Calculated properties

crystal; symmetry; functional; result
tetragonal TaP4; P4/mmm; GGA-PBEsol; cell volume (5 atoms) 81.51 Å³
orthorhombic BeCu2SiSe4; Amm2; r²SCAN; cell volume (16 atoms) 316.7 Å³